Simulation summary

Ba2MnScSe5 (space group Cmc21) was studied in r2SCAN+rVV10, where its states at the Fermi level equals 0.27 per eV per atom.
VCo3Zn2 (space group P-3m1, trigonal) was studied in DFT-r2SCAN, where its net moment equals 0.0 μB/atom.
Within r2SCAN+U, YVF5 (space group C2/c, monoclinic) is found to have a shear modulus of 35.0 GPa, a Young's modulus of 93.3 GPa, a Poisson ratio of 0.33, a density of 3.69 g/cm³, a hydrostatic bulk modulus of 93.2 GPa and a universal anisotropy index of 5.6.
BaRh2 (space group Fd-3m) was studied in DFT-r2SCAN, where its mean spins with what they induce (Rh) equals 0.26 μB.
A Sr substitutional on Ba (Sr_Ba) in Ba2Au4AlGe3 (space group P-4m2, tetragonal) (12.5% Sr substitution) was studied in DFT-r2SCAN, where its lattice constant a equals 4.569 Å, its lattice constant c equals 10.76 Å, its mean distance from the doped site to its 16 nearest neighbours equals 3.484 Å and its change in volume per atom equals -0.822 %.
Within HISS, Al3GaP2As2 (space group Amm2, orthorhombic) (uniaxially strained by +1.6% along [100]) is found to have a calculated smallest direct gap of 2.325 eV.
Within DFT-r2SCAN, KRbTiCl5 (space group Pmm2) (2 + 2 superlattice) is found to have a density of 2.416 g/cm³, a mean distance to the nearest neighbour of 2.669 Å, a lattice constant a of 4.774 Å, a lattice constant b of 7.095 Å, a lattice constant c of 14.19 Å and a mean distance from Rb to its 10 nearest neighbours of 3.500 Å.
Rb2RuO2Cl4 (space group I4/mmm) (on the lattice of Cs2RuO2Cl4) was studied in DFT-r2SCAN, where its mean electronic relative permittivity equals 2.615 and its long-wavelength refractive index (mean over directions) equals 1.617.